Simulation summary

Crystal  Space group  Method  Result
Sc-Rh-Pd compound Sc4Rh3Pd  #166  r²SCAN  Drude plasma frequency 5.04 eV; rms Fermi velocity ⟨v_F²⟩^(1/2) 5.40 ×10⁵ m/s; interconnect figure of merit ρλ 11.2 ×10⁻¹⁶ Ω m²; ω_p,min 5.00 eV; maximum plasma energy ħω_p 5.06 eV; resistivity scaling figure of merit ρλ for the best axis 11.2 ×10⁻¹⁶ Ω m²
Sc2CuGa9  P4/mmm  r²SCAN  Drude plasma frequency 5.36 eV; rms Fermi velocity ⟨v_F²⟩^(1/2) 7.54 ×10⁵ m/s; interconnect figure of merit ρλ 14.2 ×10⁻¹⁶ Ω m²; ω_p,min 4.51 eV; maximum plasma energy ħω_p 5.74 eV; resistivity scaling figure of merit ρλ for the best axis 13.0 ×10⁻¹⁶ Ω m²
Sc-Ir compound Sc3Ir  #63  r²SCAN  Drude plasma frequency 2.51 eV; rms Fermi velocity ⟨v_F²⟩^(1/2) 2.33 ×10⁵ m/s; interconnect figure of merit ρλ 19.5 ×10⁻¹⁶ Ω m²; ω_p,min 1.61 eV; maximum plasma energy ħω_p 3.21 eV; resistivity scaling figure of merit ρλ for the best axis 12.0 ×10⁻¹⁶ Ω m²
Mn-Cu-Al compound Mn5CuAl6  #65  r²SCAN  Drude plasma frequency 3.46 eV; rms Fermi velocity ⟨v_F²⟩^(1/2) 4.21 ×10⁵ m/s; interconnect figure of merit ρλ 18.8 ×10⁻¹⁶ Ω m²; ω_p,min 2.81 eV; maximum plasma energy ħω_p 4.03 eV; resistivity scaling figure of merit ρλ for the best axis 16.0 ×10⁻¹⁶ Ω m²
Ca2Zn4GaGe3  P-4m2  r²SCAN  Drude plasma frequency 4.60 eV; rms Fermi velocity ⟨v_F²⟩^(1/2) 9.22 ×10⁵ m/s; interconnect figure of merit ρλ 23.8 ×10⁻¹⁶ Ω m²; ω_p,min 1.55 eV; maximum plasma energy ħω_p 5.53 eV; resistivity scaling figure of merit ρλ for the best axis 16.9 ×10⁻¹⁶ Ω m²
vanadium tin antimonide V6SnSb  #200  r²SCAN  Drude plasma frequency 2.95 eV; rms Fermi velocity ⟨v_F²⟩^(1/2) 2.38 ×10⁵ m/s; interconnect figure of merit ρλ 14.3 ×10⁻¹⁶ Ω m²
Sc-Nb-Fe compound ScNbFe2  #225  r²SCAN  Drude plasma frequency 3.35 eV; rms Fermi velocity ⟨v_F²⟩^(1/2) 3.29 ×10⁵ m/s; interconnect figure of merit ρλ 16.1 ×10⁻¹⁶ Ω m²
Ag-In-Al compound Ag14InAl  #38  r²SCAN  Drude plasma frequency 7.18 eV; rms Fermi velocity ⟨v_F²⟩^(1/2) 10.9 ×10⁵ m/s; interconnect figure of merit ρλ 11.4 ×10⁻¹⁶ Ω m²; ω_p,min 6.67 eV; maximum plasma energy ħω_p 7.47 eV; resistivity scaling figure of merit ρλ for the best axis 10.4 ×10⁻¹⁶ Ω m²
YCo6As4  P-6m2  r²SCAN  Drude plasma frequency 1.55 eV; rms Fermi velocity ⟨v_F²⟩^(1/2) 1.71 ×10⁵ m/s; interconnect figure of merit ρλ 39.5 ×10⁻¹⁶ Ω m²; ω_p,min 0.97 eV; maximum plasma energy ħω_p 2.30 eV; resistivity scaling figure of merit ρλ for the best axis 18.9 ×10⁻¹⁶ Ω m²
lanthanum titanium nitride La2TiN3  #15  r²SCAN  Drude plasma frequency 1.74 eV; rms Fermi velocity ⟨v_F²⟩^(1/2) 2.27 ×10⁵ m/s; interconnect figure of merit ρλ 40.0 ×10⁻¹⁶ Ω m²; ω_p,min 1.39 eV; maximum plasma energy ħω_p 2.02 eV; resistivity scaling figure of merit ρλ for the best axis 31.1 ×10⁻¹⁶ Ω m²
Hf-Pd compound HfPd3  #221  r²SCAN  Drude plasma frequency 2.59 eV; rms Fermi velocity ⟨v_F²⟩^(1/2) 5.68 ×10⁵ m/s; interconnect figure of merit ρλ 51.0 ×10⁻¹⁶ Ω m²
YPd6P4  P-6m2  r²SCAN  Drude plasma frequency 3.00 eV; rms Fermi velocity ⟨v_F²⟩^(1/2) 4.20 ×10⁵ m/s; interconnect figure of merit ρλ 25.1 ×10⁻¹⁶ Ω m²; ω_p,min 2.58 eV; maximum plasma energy ħω_p 3.71 eV; resistivity scaling figure of merit ρλ for the best axis 17.2 ×10⁻¹⁶ Ω m²
calcium nickel rhodium phosphide CaNiRhP2  #119  r²SCAN  Drude plasma frequency 3.48 eV; rms Fermi velocity ⟨v_F²⟩^(1/2) 3.70 ×10⁵ m/s; interconnect figure of merit ρλ 17.9 ×10⁻¹⁶ Ω m²; ω_p,min 2.68 eV; maximum plasma energy ħω_p 4.69 eV; resistivity scaling figure of merit ρλ for the best axis 10.9 ×10⁻¹⁶ Ω m²
La-Co-Ga compound La3CoGa5  #189  r²SCAN  Drude plasma frequency 2.20 eV; rms Fermi velocity ⟨v_F²⟩^(1/2) 2.46 ×10⁵ m/s; interconnect figure of merit ρλ 27.7 ×10⁻¹⁶ Ω m²; ω_p,min 1.78 eV; maximum plasma energy ħω_p 2.38 eV; resistivity scaling figure of merit ρλ for the best axis 23.2 ×10⁻¹⁶ Ω m²
Ce2Cu2LaPd2Si4  #71  r²SCAN  Drude plasma frequency 2.49 eV; rms Fermi velocity ⟨v_F²⟩^(1/2) 2.41 ×10⁵ m/s; interconnect figure of merit ρλ 21.7 ×10⁻¹⁶ Ω m²; ω_p,min 2.33 eV; maximum plasma energy ħω_p 2.58 eV; resistivity scaling figure of merit ρλ for the best axis 19.6 ×10⁻¹⁶ Ω m²
Sc8Co2Bi  C2/m  r²SCAN  Drude plasma frequency 1.36 eV; rms Fermi velocity ⟨v_F²⟩^(1/2) 1.44 ×10⁵ m/s; interconnect figure of merit ρλ 42.4 ×10⁻¹⁶ Ω m²; ω_p,min 1.03 eV; maximum plasma energy ħω_p 1.68 eV; resistivity scaling figure of merit ρλ for the best axis 28.6 ×10⁻¹⁶ Ω m²
Mn-Ni compound MnNi2  #141  r²SCAN  Drude plasma frequency 5.14 eV; rms Fermi velocity ⟨v_F²⟩^(1/2) 4.81 ×10⁵ m/s; interconnect figure of merit ρλ 10.3 ×10⁻¹⁶ Ω m²; ω_p,min 4.82 eV; maximum plasma energy ħω_p 5.30 eV; resistivity scaling figure of merit ρλ for the best axis 8.96 ×10⁻¹⁶ Ω m²
Y5Ir4Ag  P4/mmm  r²SCAN  Drude plasma frequency 3.88 eV; rms Fermi velocity ⟨v_F²⟩^(1/2) 6.34 ×10⁵ m/s; interconnect figure of merit ρλ 22.0 ×10⁻¹⁶ Ω m²; ω_p,min 3.61 eV; maximum plasma energy ħω_p 4.00 eV; resistivity scaling figure of merit ρλ for the best axis 20.4 ×10⁻¹⁶ Ω m²
La2NiRh4P3  P-4m2  r²SCAN  Drude plasma frequency 2.52 eV; rms Fermi velocity ⟨v_F²⟩^(1/2) 2.53 ×10⁵ m/s; interconnect figure of merit ρλ 22.4 ×10⁻¹⁶ Ω m²; ω_p,min 1.82 eV; maximum plasma energy ħω_p 2.81 eV; resistivity scaling figure of merit ρλ for the best axis 18.7 ×10⁻¹⁶ Ω m²
palladium gallium telluride Pd6GaTe  #123  r²SCAN  Drude plasma frequency 3.03 eV; rms Fermi velocity ⟨v_F²⟩^(1/2) 3.36 ×10⁵ m/s; interconnect figure of merit ρλ 19.5 ×10⁻¹⁶ Ω m²; ω_p,min 2.37 eV; maximum plasma energy ħω_p 3.31 eV; resistivity scaling figure of merit ρλ for the best axis 16.3 ×10⁻¹⁶ Ω m²
Ca-Mg-Al compound CaMg3Al2  #12  r²SCAN  Drude plasma frequency 4.13 eV; rms Fermi velocity ⟨v_F²⟩^(1/2) 6.24 ×10⁵ m/s; interconnect figure of merit ρλ 19.2 ×10⁻¹⁶ Ω m²; ω_p,min 3.17 eV; maximum plasma energy ħω_p 4.54 eV; resistivity scaling figure of merit ρλ for the best axis 15.9 ×10⁻¹⁶ Ω m²
ClSe2U  #63  r2SCAN+rVV10  Drude plasma frequency 1.82 eV; rms Fermi velocity ⟨v_F²⟩^(1/2) 3.10 ×10⁵ m/s; interconnect figure of merit ρλ 49.3 ×10⁻¹⁶ Ω m²; ω_p,min 0.07 eV; maximum plasma energy ħω_p 2.53 eV; resistivity scaling figure of merit ρλ for the best axis 25.8 ×10⁻¹⁶ Ω m²
Nb-Mn-Ru-Zn compound NbMnRuZn  #216  r²SCAN  Drude plasma frequency 2.64 eV; rms Fermi velocity ⟨v_F²⟩^(1/2) 2.57 ×10⁵ m/s; interconnect figure of merit ρλ 18.9 ×10⁻¹⁶ Ω m²
Mg-Pd-Bi compound MgPd2Bi  #225  r²SCAN  Drude plasma frequency 5.16 eV; rms Fermi velocity ⟨v_F²⟩^(1/2) 7.45 ×10⁵ m/s; interconnect figure of merit ρλ 14.3 ×10⁻¹⁶ Ω m²